r2SCAN run on chalcopyrite ZnSnAs2 (space group I-42d) finished: unit cell volume = 404.6 Å³, number of formula units Z = 4